Calculations on the MoCr2Sr3O9 (10-10) surface (P-3m1) (terminated by half a layer of O, with SrCrO, 2 O and SrMoO beneath, from the bulk band edges) with r²SCAN+U yield a surface electron affinity of 3.96 eV. With r²SCAN+rVV10, we obtain for Bi2Y6SbTe3 (C2/m) an elastic constant (C46) of -10.5 GPa. Calculations on Cd_i in CdAg2O4 (I4_1/a) (atomic chemical potentials pinned by the products of host decomposition) with r²SCAN with HSE06 band edges (remark: further charges may be stable) yield a formation energy with Fermi level at valence band top (charge 0) of 3.73 eV. Calculations on Zr6CON (P4_2nm) with DFT (r2SCAN) yield an elastic constant (C11) of 213 GPa, an elastic constant (C12) of 200 GPa, an elastic constant (C13) of 95.2 GPa, an elastic constant (C33) of 350 GPa, an elastic constant (C44) of 119 GPa and an elastic constant (C66) of 108 GPa. Calculations on AcMg3Bi3 (R-3) with r²SCAN+rVV10 yield a calculated band gap of 1.10 eV. With DFT (PBEsol), we obtain for HgCdC4N4S4 (I-4) a formation energy of 0.20 eV/atom. With hybrid DFT (HSE06), we obtain for UTlO3F (P2_1/m) a calculated band gap of 3.64 eV. With r²SCAN with spin–orbit coupling, we obtain for TeSe2 (P2) a valence spin splitting of 160 meV and a conduction spin splitting of 20 meV.